DFT results

| Formula | Symmetry | Method | Result |
|---|---|---|---|
| GeSi4 | C2/m | DFT-LDA | conventional cell volume 404.1 Å³; number of formula units Z 4 |
| orthorhombic Hg3CdS2Se2 | Amm2, #38 | DFT (r2SCAN) | conventional cell volume 443.3 Å³; number of formula units Z 2; volume per atom 27.71 Å³ |
| monoclinic ordered PtTe0.375Se0.625 | Cm, #8 | rev-vdW-DF2 | conventional cell volume 675.4 Å³; number of atoms in the cell 32 |
| tetragonal AlCaSr2O4F | P4/mbm, #127 | HSEsol | conventional cell volume (Z = 4) 467.3 Å³ |
| cubic CdSb | Fm-3m, #225 | DFT (r2SCAN) | conventional cell volume 213.9 Å³; number of atoms in the cell 8 |
| Zr5Sn3 | P63/mcm | r2SCAN+rVV10 | conventional cell volume 361.6 Å³; number of formula units Z 2; volume per atom 22.60 Å³ |
| orthorhombic Mo3CuCsO10 | Pnma, #62 | r2SCAN+U | conventional cell volume (Z = 4) 929.4 Å³ |
| tetragonal AgHoTe2 | P-421m, #113 | DFT (r2SCAN) | conventional cell volume 238.3 Å³; number of atoms in the cell 8; volume per atom 29.79 Å³ |